First-principles data

Compound & Symmetry & Functional & Plasma frequency [eV] & Rms Fermi velocity [×10⁵ m/s] & Resistivity times mean free path [×10⁻¹⁶ Ω m²] & Lowest plasma frequency [eV] & Highest plasma frequency [eV] & Resistivity times mean free path along best axis [×10⁻¹⁶ Ω m²] \\
\hline
ScZrCS & P-3m1, trigonal & DFT (r2SCAN) & 2.72 & 4.42 & 31.9 & 0.75 & 3.29 & 22.0 \\